First-principles data

r2SCAN run on TiMnGa₂ in P4/mmm finished: interband ε2 at 3 eV = 16, interband ε2 at 5 eV = 11